Calculated properties

AuSbOS (P21, #4)
functional: HSE06 hybrid DFT
theoretical E_g: 2.79 eV